Simulation summary

| crystal | symmetry | case | method | result |
|---|---|---|---|---|
| Sc2ON | R-3m | element: Sc | PBEsol, harmonic | ratio of the lowest phonon gap's upper edge to its lower (1 if there is no gap) by PBEsol 1.03; zero-point energy by PBEsol 67.0 meV per atom; vibrational entropy at 298 K by PBEsol 63.2 J/(mol K); mean frequency of Sc's vibrations by PBEsol 276 cm⁻¹; mean force constant of Sc by PBEsol 216 N/m; root-mean-square displacement of Sc along one axis at 0 K by PBEsol 0.0385 Å |
| HfIrGe | P-62m | - | a learned potential, harmonic, at constant volume, on a structure that the potential relaxed and DFT didn't | harmonic heat capacity at 298 K by a learned potential 70.8 J/(mol K) |